First-principles data

A substitutional iron impurity at the zirconium site in zirconium oxide sulfide (space group P2$_1$3, #198) was studied in r²SCAN with HSE06 band edges, where its E(2-/-) - E$_{VBM}$ equals 2.38 eV and its E$_{CBM}$ - E(2-/-) equals 1.16 eV. Antisite zinc on the selenium sublattice in ordered Mg$_{0.5}$Zn$_{0.5}$Se (space group P3m1, #156) (Wyckoff site 1a, x = 0, y = 0, z = 0.62) was studied in HSE06 hybrid DFT (remark: further charges may be stable), where its E(+/2+) - E$_{VBM}$ equals 1.65 eV, its E$_{CBM}$ - E(+/2+) equals 1.13 eV, its E(0/+) - E$_{VBM}$ equals 1.99 eV, its E$_{CBM}$ - E(0/+) equals 0.79 eV, its E(-/0) - E$_{VBM}$ equals 2.57 eV and its E$_{CBM}$ - E(-/0) equals 0.21 eV. Within r²SCAN with HSE06 band edges, a substitutional molybdenum impurity at the arsenic site in AgZnAsO$_4$ (space group I-4, #82) (remark: further charges may be stable) is found to have an E(0/+) - E$_{VBM}$ of 2.72 eV and an E$_{CBM}$ - E(0/+) of 0.08 eV. A carbon interstitial defect in o-hafnium(IV) oxide (space group Pca2$_1$, #29) was studied in HSE06 hybrid DFT (remark: further charges may be stable), where its E(2+/4+) - E$_{VBM}$ equals 2.59 eV, its E$_{CBM}$ - E(2+/4+) equals 3.50 eV, its E(+/2+) - E$_{VBM}$ equals 3.25 eV, its E$_{CBM}$ - E(+/2+) equals 2.84 eV, its E(0/+) - E$_{VBM}$ equals 3.35 eV and its E$_{CBM}$ - E(0/+) equals 2.73 eV. A substitutional carbon impurity at the phosphorus site in γ-manganese tetraphosphide (Wyckoff site 4a, x = 0.29, y = 0.06, z = 0.52) was studied in r²SCAN with HSE06 band edges, where its E(-/0) - E$_{VBM}$ equals 1.03 eV and its E$_{CBM}$ - E(-/0) equals 0.69 eV. The oxygen vacancy in Ga$_4$SiO$_8$ (space group C2/m, #12) (Wyckoff site 4i, x = 0.35, y = 0, z = 0.54) was studied in DD-RSH-CAM (remark: further charges may be stable), where its E(0/2+) - E$_{VBM}$ equals 4.13 eV and its E$_{CBM}$ - E(0/2+) equals 2.20 eV. A substitutional tin impurity at the bismuth site in BIT (space group Pc, #7) (Wyckoff site 2a, x = 0.45, y = 0.25, z = 0.74) was studied in r²SCAN with HSE06 band edges, where its E(-/+) - E$_{VBM}$ equals 2.43 eV and its E$_{CBM}$ - E(-/+) equals 1.40 eV. C on O's site in calcite-type ScBO3 (space group R-3c) was studied in r²SCAN with HSE06 band edges, where its E(3+/4+) - E$_{VBM}$ equals 1.41 eV, its E$_{CBM}$ - E(3+/4+) equals 4.89 eV, its E(2+/3+) - E$_{VBM}$ equals 1.99 eV, its E$_{CBM}$ - E(2+/3+) equals 4.31 eV, its E(+/2+) - E$_{VBM}$ equals 2.97 eV and its E$_{CBM}$ - E(+/2+) equals 3.32 eV. Within HSE06 hybrid DFT, a substitutional magnesium impurity at the copper site in delafossite copper indium oxide (space group R-3m, #166) is found to have an E(0/+) - E$_{VBM}$ of 1.59 eV and an E$_{CBM}$ - E(0/+) of 0.10 eV. A defect pair of a substitutional tungsten impurity at the molybdenum site and the sulfur vacancy in 2H-moly disulfide (space group P6$_3$/mmc, #194) was studied in r2SCAN meta-GGA, where its E(-/0) - E$_{VBM}$ equals 0.65 eV. A native zinc interstitial in cubic spinel zinc gallium oxide was studied in r²SCAN with HSE06 band edges (remark: further charges may be stable), where its E(+/2+) - E$_{VBM}$ equals 4.27 eV, its E$_{CBM}$ - E(+/2+) equals 0.13 eV, its E(0/+) - E$_{VBM}$ equals 4.37 eV and its E$_{CBM}$ - E(0/+) equals 0.03 eV. Interstitial Sn in YSnF7 (space group P21/c) was studied in HSE06 hybrid DFT (remark: further charges may be stable), where its E(2+/4+) - E$_{VBM}$ equals 1.67 eV, its E$_{CBM}$ - E(2+/4+) equals 6.00 eV, its E(0/2+) - E$_{VBM}$ equals 5.00 eV and its E$_{CBM}$ - E(0/2+) equals 2.67 eV. Within r²SCAN with HSE06 band edges, a substitutional nickel impurity at the copper site in wurtzite-stannite Cu$_2$CdSiS$_4$ is found to have an E(0/+) - E$_{VBM}$ of 0.82 eV, an E$_{CBM}$ - E(0/+) of 1.51 eV, an E(-/0) - E$_{VBM}$ of 1.99 eV and an E$_{CBM}$ - E(-/0) of 0.34 eV. Within r²SCAN+rVV10 with HSE06 band edges, a substitutional iodine impurity at the selenium site in beta-indium(II) selenide (remark: further charges may be stable) is found to have an E(0/+) - E$_{VBM}$ of 1.18 eV and an E$_{CBM}$ - E(0/+) of 0.02 eV. Within r²SCAN+rVV10 with HSE06 band edges, Mg on Ga's site in Ag2Ga2TeSe3 (space group C2) is found to have an E(-/0) - E$_{VBM}$ of 0.04 eV and an E$_{CBM}$ - E(-/0) of 1.33 eV. Within r²SCAN with HSE06 band edges, a native palladium interstitial in rubidium palladium hydride Rb$_3$PdH$_5$ (space group P4/mbm, #127) (remark: further charges may be stable) is found to have an E(+/2+) - E$_{VBM}$ of 0.46 eV, an E$_{CBM}$ - E(+/2+) of 3.35 eV, an E(0/+) - E$_{VBM}$ of 0.89 eV and an E$_{CBM}$ - E(0/+) of 2.92 eV. The nitrogen vacancy in C$_{11}$H$_{16}$Cl$_3$N$_5$Pd (space group P-1, #2) (Wyckoff site 2i, x = 0.1, y = 0.8, z = 0.45) was studied in r²SCAN+rVV10 with HSE06 band edges, where its E(0/+) - E$_{VBM}$ equals 0.90 eV, its E$_{CBM}$ - E(0/+) equals 2.96 eV, its E(-/0) - E$_{VBM}$ equals 3.24 eV and its E$_{CBM}$ - E(-/0) equals 0.62 eV. A substitutional lithium impurity at the magnesium site in strontium magnesium bismuth antimonide Sr$_2$MgBiSb (space group Cmc2$_1$, #36) was studied in DD-RSH-CAM, where its E(-/0) - E$_{VBM}$ equals 0.03 eV and its E$_{CBM}$ - E(-/0) equals 1.22 eV. S on Bi's site in BiCu3S3 (space group P212121) was studied in HSE06 hybrid DFT (remark: further charges may be stable), where its E(-/+) - E$_{VBM}$ equals 0.20 eV, its E$_{CBM}$ - E(-/+) equals 1.51 eV, its E(3-/-) - E$_{VBM}$ equals 1.25 eV and its E$_{CBM}$ - E(3-/-) equals 0.46 eV. A substitutional nitrogen impurity at the oxygen site in rhombohedral lanthanum oxide fluoride was studied in r²SCAN with HSE06 band edges, where its E(2+/3+) - E$_{VBM}$ equals 1.17 eV, its E$_{CBM}$ - E(2+/3+) equals 4.68 eV, its E(-/0) - E$_{VBM}$ equals 2.14 eV and its E$_{CBM}$ - E(-/0) equals 3.71 eV. Within DD-RSH-CAM, antisite antimony on the indium sublattice in Ba$_2$InSbSe$_5$ (space group Cmc2$_1$, #36) (remark: further charges may be stable; By its imaginary polar vibration the perfect crystal would distort at 0 K, and these numbers are for the undistorted form) is found to have an E(+/2+) - E$_{VBM}$ of 0.68 eV, an E$_{CBM}$ - E(+/2+) of 1.03 eV, an E(0/+) - E$_{VBM}$ of 0.74 eV and an E$_{CBM}$ - E(0/+) of 0.97 eV. Within r²SCAN with HSE06 band edges, a hydrogen interstitial defect in Ag$_2$CuAsO$_4$ (space group P1, #1) is found to have an E(0/+) - E$_{VBM}$ of 0.99 eV and an E$_{CBM}$ - E(0/+) of 0.11 eV. Within r²SCAN with HSE06 band edges, N on O's site in Ga3AlO6 (space group R-3) (site 18f at 0.0 0.3 0.38) (remark: further charges may be stable) is found to have an E(2+/3+) - E$_{VBM}$ of 1.09 eV, an E$_{CBM}$ - E(2+/3+) of 4.19 eV, an E(+/2+) - E$_{VBM}$ of 1.33 eV, an E$_{CBM}$ - E(+/2+) of 3.94 eV, an E(0/+) - E$_{VBM}$ of 1.41 eV and an E$_{CBM}$ - E(0/+) of 3.87 eV. Within HSE06 hybrid DFT, the selenium vacancy in Ag$_2$SnSeS$_2$ (space group Cmc2$_1$, #36) (remark: further charges may be stable) is found to have an E(-/0) - E$_{VBM}$ of 0.84 eV and an E$_{CBM}$ - E(-/0) of 0.20 eV. A substitutional chlorine impurity at the oxygen site in lanthanum gold oxide LaAuO (space group P4/nmm, #129) was studied in HSE06 hybrid DFT (remark: The perfect crystal gains by a distortion that a defect or a carrier set off in another calculation, so it is probably unstable at 0 K, and these numbers are for the undistorted form), where its E(0/+) - E$_{VBM}$ equals 0.38 eV and its E$_{CBM}$ - E(0/+) equals 0.00 eV. O on F's site in SrAlF5 (space group P21/c) (site 4e at 0.37 0.01 0.78) was studied in HSE06 hybrid DFT, where its E(0/+) - E$_{VBM}$ equals 1.63 eV, its E$_{CBM}$ - E(0/+) equals 8.19 eV, its E(-/0) - E$_{VBM}$ equals 4.23 eV and its E$_{CBM}$ - E(-/0) equals 5.58 eV. A substitutional fluorine impurity at the selenium site in ordered MgTe$_{0.5}$Se$_{0.5}$ (space group I-42d, #122) was studied in r²SCAN+rVV10 with HSE06 band edges, where its E(0/+) - E$_{VBM}$ equals 2.30 eV, its E$_{CBM}$ - E(0/+) equals 0.97 eV, its E(-/0) - E$_{VBM}$ equals 2.63 eV and its E$_{CBM}$ - E(-/0) equals 0.64 eV. Within HSE06 hybrid DFT, interstitial Ge in post-perovskite MgGeO3 (space group Cmcm) (remark: further charges may be stable) is found to have an E(2+/4+) - E$_{VBM}$ of 2.30 eV, an E$_{CBM}$ - E(2+/4+) of 2.43 eV, an E(0/2+) - E$_{VBM}$ of 3.87 eV and an E$_{CBM}$ - E(0/2+) of 0.86 eV. Within r²SCAN with HSE06 band edges, Li on Sr's site in SrCa3Ge2 (space group Pmc21) is found to have an E(-/0) - E$_{VBM}$ of 0.01 eV and an E$_{CBM}$ - E(-/0) of 0.81 eV. A substitutional zirconium impurity at the yttrium site in barium yttrium aluminum selenide Ba$_2$YAlSe$_5$ (space group P-1, #2) was studied in HSE06 hybrid DFT (remark: further charges may be stable), where its E(0/+) - E$_{VBM}$ equals 2.08 eV and its E$_{CBM}$ - E(0/+) equals 0.45 eV. Within HSE06 hybrid DFT, interstitial Ta in LaTa3O9 (space group C2/m) is found to have an E(4+/5+) - E$_{VBM}$ of 3.21 eV and an E$_{CBM}$ - E(4+/5+) of 0.59 eV. Cl on O's site in YB3O6 (space group Ibam) (site 8j at 0.07 0.16 0) was studied in HSE06 hybrid DFT, where its E(-/+) - E$_{VBM}$ equals 4.84 eV and its E$_{CBM}$ - E(-/+) equals 2.09 eV.